Computed values

| crystal | symmetry | functional | remark | total spin moment per formula unit [μB] |
|---|---|---|---|---|
| monoclinic CaFeOSe | P2_1 | r2SCAN | - | 0.00 |
| monoclinic Mo2MnNi2Al10 | Cm | PBE | another spin order may be lower | 3.35 |
| hexagonal Nb2NiC | P6_3/mmc | r2SCAN | - | 0.00 |
| Th2HfTe3S3 | P-62m | r2SCAN+rVV10 | - | 0.00 |